At the DFT (r2SCAN) level, Sc4Zr3O12 in P-1 (at 300 K) shows a cubic anharmonic force as a percentage of the harmonic force at classical thermal displacements of 13, a four-phonon scattering as a percentage of all scattering of heat-carrying phonons of 14 and a 100 × κ_C/(κ_P + κ_C) of 27.

At the r²SCAN+rVV10 level, MnLaBa2Se5 in No. 36 shows an energy offset ΔE to the next same-spin valence band of 0.00 eV.

According to DFT (r2SCAN), ordered LaNi2Sb1.5As0.5 in No. 115 has a Re ε_r at 633 nm wavelength of 2.2 and a dielectric loss factor ε″ at 633 nm wavelength of 17.

According to r²SCAN+rVV10, a-Hf21.4Ta5.5Zr5.5O67.6 (remark: a learned potential made the glass; this method failed its lab check; its conductivities tend to be low) has an Allen-Feldman thermal conductivity at 100 K of 0.403 W/mK, an Allen-Feldman thermal conductivity at 150 K of 0.557 W/mK, an Allen-Feldman thermal conductivity at 200 K of 0.674 W/mK, an Allen-Feldman thermal conductivity at 250 K of 0.761 W/mK, an Allen-Feldman thermal conductivity at 400 K of 0.903 W/mK and an Allen-Feldman thermal conductivity at 500 K of 0.948 W/mK.

At the r²SCAN+U level, Ni3Li2AsO8 in No. 148 (evaluated at temperature T = 600 K) shows a 50% thermal conductivity accumulation frequency of 90 1/cm and a 90% thermal conductivity accumulation frequency of 213 1/cm.

According to DFT (PBEsol), Al6PtIr29 in No. 65 has a D(E) averaged from about 0.4 eV below to about 0.4 eV above E_F of 0.854 states/eV per atom.

At the DFT (r2SCAN) level, Fe13Si3 in No. 221 shows a ⟨V_Bader⟩(Fe) of 10.9 Å³ and a ⟨V_Bader⟩(Si) of 13.1 Å³.

At the hybrid DFT (HSE06) level, YRu2IrC in P4/mmm shows a theoretical band gap of 0.00 eV.